hexagonal Fe₃Sn by GGA-PBEsol -> total magnetic moment 6.88 μB/formula unit